Computed values

| compound | symmetry | case | theory | band gap of the bands used, in HSE06 with spin-orbit coupling [eV] |
|---|---|---|---|---|
| PbSn2GeTe4 | Cm | temperature: 600, bands: hse06, carriers: holes, doping: 19 | r2SCAN's bands fitted to HSE06's (with spin-orbit coupling) | 0.41 |
| AgCu2VSe4 | P-42m | temperature: 600, bands: hse06, carriers: holes, doping: 19 | r2SCAN's bands fitted to HSE06's (with spin-orbit coupling) | 1.59 |